{"compound": "LaMo6Se4S4", "space_group": "P1", "system": "(0 1 0)-oriented surface, top layer half a layer of La, then Se", "method": "r2SCAN", "WF [eV]": 3.78}
{"compound": "FeAl6Si2", "space_group": "P-62m", "method": "r2SCAN", "total magnetic moment per atom [μ_B/atom]": 0.00}
{"compound": "Cs5BiMo4O16", "space_group": "C2/c", "system": "H_i, growth conditions most conducive to defect formation", "method": "r2SCAN with HSE06 band edges", "formation energy with the Fermi level at midgap [eV]": 0.38}
{"compound": "YFeBN", "space_group": "P4/nmm", "method": "r2SCAN", "CIE 1976 lightness": 68, "CIELAB red-green coordinate a*": 0.00, "CIE 1976 b* coordinate": -3, "CIELAB chroma": 3}
{"compound": "BaGdF5", "space_group": "C2/c", "method": "r2SCAN", "F a-axis RMS displacement at 298 K [angstrom]": 0.110, "root mean square displacement (RMSD) of F along the crystallographic b axis at 298 K [angstrom]": 0.114, "298 K rms displacement ⟨u_c²⟩^(1/2) of fluorine atoms [angstrom]": 0.121}
{"compound": "Ba3Pd2Ag7", "space_group": "C2/m", "system": "neutral Ag_i, 36-atom cell, μi = μi(pure element)", "method": "MACE-MPA-0 (machine-learned potential)", "E_form [eV]": 1.50}
{"compound": "Pd4S", "space_group": "P-421c", "method": "r2SCAN+rVV10", "shear modulus μ [GPa]": 43, "E [GPa]": 120}
{"compound": "V6WFe5", "space_group": "Immm", "method": "r2SCAN", "density of states at the Fermi level with spin-orbit coupling [per eV per atom]": 0.77, "binding energy per atom relative to free atoms (SOC included) [eV/atom]": 4.91}